Simulation summary

Bi3GeS6 (R-3); HSEsol; cell volume (hexagonal axes, 60 atoms) 1512 Å³
SrBa2YTe4 (#10); DFT-HSE06; cell volume (8 atoms) 298.9 Å³
In7PSb6 (#119); DFT-PBEsol; cell volume (Z = 2) 929.7 Å³
HfCoAl2 (#63); DFT-r2SCAN; cell volume 244.0 Å³; number of formula units Z 4
CsTh2As3 (P-3m1); r2SCAN+rVV10; cell volume 195.8 Å³; number of atoms in the cell 6
La2SiCl2 (#166); r2SCAN+D4; cell volume (hexagonal axes, 15 atoms) 465.9 Å³
Ba3Be3AsP2H3 (#146); DFT-PBEsol; cell volume (hexagonal axes, Z = 3) 612.5 Å³
Ga2AlP3 (#21); PET-OMat-S (machine-learned potential); cell volume 501.0 Å³; number of atoms in the cell 24; volume per atom 20.87 Å³
Mn2Cu3Al (#194); DFT-r2SCAN; cell volume 159.0 Å³; number of atoms in the cell 12
LiCuIn2Se4 (#82); DFT-r2SCAN; cell volume 405.4 Å³; number of formula units Z 2; volume per atom 25.34 Å³
NaCaTa2N4 (#10); DFT-r2SCAN; cell volume 95.24 Å³; number of atoms in the cell 8; volume per atom 11.91 Å³
CsKAl2Pb2 (#99); DFT-PBEsol; cell volume 202.0 Å³; number of formula units Z 1
Ge11C (#8); PET-OMAD-S (machine-learned potential); cell volume 497.1 Å³; number of atoms in the cell 24
CaBi2O4 (C2/m); DFT-r2SCAN; cell volume 242.6 Å³; number of formula units Z 2
CaC2N2Se2 (#15); DFT-r2SCAN; cell volume 529.7 Å³; number of formula units Z 4; volume per atom 18.92 Å³
PrCrGe3 (#194); DFT-r2SCAN; cell volume (Z = 2) 195.3 Å³
RuPdP (#216); DFT-r2SCAN; cell volume (12 atoms) 171.7 Å³
In2GeTe (I-42d); SOGGA; cell volume (Z = 4) 509.4 Å³
Ca2InSn2 (#127); DFT-r2SCAN; cell volume (Z = 2) 286.8 Å³
W2RhCo5 (#38); DFT-PBEsol; cell volume (Z = 2) 186.5 Å³
TaMn4Cr (Amm2); PET-OMat-S (machine-learned potential); cell volume (12 atoms) 149.5 Å³; volume per atom 12.46 Å³
Mg6AuAl2 (#189); DFT-r2SCAN; cell volume 179.6 Å³; number of atoms in the cell 9; volume per atom 19.96 Å³
AgAuAl2O4 (#187); PET-OMat-S (machine-learned potential); cell volume (Z = 1) 91.14 Å³
Y8PtIn3 (P63mc); DFT-r2SCAN; cell volume (24 atoms) 672.0 Å³
Sb10S3 (#166); vdW-DF-C09; cell volume (hexagonal axes, Z = 3) 1089 Å³
Ca2InNbO6 (#14); r2SCANh; cell volume 247.8 Å³; number of atoms in the cell 20
CdSe (Fm-3m); rMS-RPBEl; cell volume 187.4 Å³; number of atoms in the cell 8
TiCo2Pt (#123); DFT-r2SCAN (remark: doubtful); cell volume 51.68 Å³; number of atoms in the cell 4
SrHg2As2 (P-3m1); DFT-PBEsol; cell volume 127.4 Å³; number of formula units Z 1
Mg2Hg4Se5Te (P3m1); DFT-PBEsol; cell volume 347.3 Å³; number of formula units Z 1
SnCdO2 (P4mm); PBE+D3(BJ); cell volume (4 atoms) 68.11 Å³; volume per atom 17.03 Å³
Mg2RhCu3 (#166); DFT-r2SCAN; cell volume (hexagonal axes, 18 atoms) 259.9 Å³